Simulation summary

| Crystal | Space group | Functional | Remark | Result |
|---|---|---|---|---|
| AlTiTaO6 | P42nm | r2SCAN+U | - | cell volume 185.9 Å³; number of atoms in the cell 18 |
| AuCuBr6 | P3, #143 | PBEsol | - | cell volume (Z = 3) 624.0 Å³ |
| PuRh3 | Pm-3m, #221 | PBEsol | - | cell volume 60.93 Å³; number of atoms in the cell 4 |
| AuCu3-type YSn3 | Pm-3m | PBE | - | cell volume (Z = 1) 105.4 Å³ |
| HfTa | P4/mmm | SCAN | - | cell volume (2 atoms) 38.80 Å³; volume per atom 19.40 Å³ |
| Sr2NiO3Cl | P4/nmm | PBEsol | - | cell volume 208.1 Å³; number of formula units Z 2 |
| ZrV6Mn2 | C2/m, #12 | PBEsol | - | cell volume (Z = 2) 236.8 Å³ |
| MnO2 | Pbcn | r2SCAN | - | cell volume (12 atoms) 108.4 Å³ |
| MgAl2HfO6 | P-3m1, #164 | r2SCAN | - | cell volume (Z = 1) 104.9 Å³; volume per atom 10.49 Å³ |
| Al3P2As | Imm2, #44 | GFN1-xTB (tight binding) | - | cell volume (12 atoms) 257.0 Å³ |
| SrFeGa4 | Pmma | r2SCAN | - | cell volume (12 atoms) 229.7 Å³ |
| Sr4Ag4TeS3Br4 | I4mm, #107 | r2SCAN | - | cell volume (Z = 2) 830.9 Å³; volume per atom 25.96 Å³ |
| Ge6TeSe3S2 | P1, #1 | PET-MAD-S 1.6 (machine-learned potential) | doubtful: it relaxed to a cell whose proportions differ from the given one's by over 8% | cell volume 290.0 Å³; number of formula units Z 1 |
| BaCuNiSb2 | I-4m2, #119 | PBEsol | - | cell volume (10 atoms) 233.5 Å³; volume per atom 23.35 Å³ |
| Ga3In2N4Sb | Cm, #8 | HSE06 | - | cell volume 309.7 Å³; number of formula units Z 2 |
| RhIn2 | Fm-3m, #225 | r2SCAN | - | cell volume 252.6 Å³; number of atoms in the cell 12 |